DFT results

DFT (PBEsol) predicts that an oxygen-for-fluorine substitution in trigonal Rb$_{2}$NbF$_{6}$ (P$\bar{3}$m1, #164) (1 in 18) (remark: doubtful: it relaxed to a cell whose proportions differ from the given one's by over 8%) has a ΔE$_{sub}$ of -0.53 eV. mBEEF predicts that an aluminum-for-cobalt substitution in orthorhombic Ca$_{2}$CoC$_{2}$N$_{2}$ (Ibam, #72) (1 in 4) (remark: doubtful: it includes the strain energy of another functional's geometry) has a ΔE$_{sub}$ of 1.66 eV. rVV10 predicts that a tellurium-for-phosphorus substitution in rhombohedral AsP (R$\bar{3}$m, #166) (1 in 26) has a ΔE$_{sub}$ of 0.93 eV. hybrid DFT (HSE06) predicts that an arsenic-for-copper substitution in chalcopyrite CuGaTe$_{2}$ (1 in 8) (remark: doubtful: it includes the strain energy of another functional's geometry) has a ΔE$_{sub}$ of 2.53 eV. hybrid DFT (HSE06) gives a potassium-for-sodium substitution (site 1 of 2) in rhombohedral Na$_{2}$SrSnCl$_{6}$ (R3, #146) (1 in 8) (remark: doubtful: it includes the strain energy of another functional's geometry) a ΔE$_{sub}$ of -0.22 eV. DFT-LDA predicts that an indium-for-lead substitution in triclinic Tl$_{2}$Pb$_{2}$Se$_{3}$ (P$\bar{1}$, #2) (1 in 8) (remark: doubtful: it includes the strain energy of another functional's geometry) has a ΔE$_{sub}$ of 0.41 eV. DFT (PBEsol) predicts that a zinc-for-platinum substitution in L12 CrPt$_{3}$ (Pm$\bar{3}$m, #221) (1 in 24) has a ΔE$_{sub}$ of -0.46 eV. revTPSS predicts that a chromium-for-silicon substitution in eulytite (Bi$_{4}$Si$_{3}$O$_{12}$) (1 in 6) (remark: doubtful: it includes the strain energy of another functional's geometry) has a ΔE$_{sub}$ of 3.78 eV. DFT (r2SCAN) gives an iron-for-copper substitution in tetragonal TaNb$_{4}$Cu$_{4}$Si$_{4}$ (I4/m, #87) (1 in 8) a ΔE$_{sub}$ of 0.46 eV. hybrid DFT (HSE06) predicts that an aluminum-for-oxygen substitution in tetragonal BaO$_{2}$ (I4/mmm, #139) (1 in 32) (remark: doubtful: it includes the strain energy of another functional's geometry) has a ΔE$_{sub}$ of 4.54 eV. SevenNet-0 (machine-learned potential) gives a chromium-for-vanadium substitution in tetragonal VPt$_{9}$Pd$_{2}$ (P4/mmm, #123) (1 in 4) a ΔE$_{sub}$ of 0.72 eV. DFT-LDA predicts that a sulfur-for-selenium substitution (site 2 of 3) in a sheet of Hf$_{2}$PtSe$_{3}$Te$_{3}$ (1 in 9) (remark: doubtful: it includes the strain energy of another functional's geometry) has a ΔE$_{sub}$ of -0.56 eV.